Computed values

Task: estimate the r²SCAN result for tetragonal Ca2MgZn4Ga3 (space group P-4m2, tetragonal).
Answer: bulk modulus 60 GPa

Task: estimate the r2SCAN+rVV10 result for rhombohedral Li2Zn(CO3)2 (space group R-3, rhombohedral).
Answer: bulk modulus 72 GPa

Task: estimate the PET-OMat-S (machine-learned potential) result for tetragonal SnPtS4 (space group P-4m2, tetragonal).
Answer: bulk modulus 44 GPa

Task: estimate the r²SCAN result for rhombohedral Zr2CN (space group R-3m, rhombohedral).
Answer: bulk modulus 247 GPa